DFT results

According to r2SCAN+rVV10, BaSrTe2 [P4/mmm] (at 300 K) has a median mean free path (MFP) of heat-conducting phonons of 30 nm, a median phonon group velocity (heat-carrying modes) of 1.7 km s⁻¹ and a τ_median of heat-conducting phonons of 15 ps.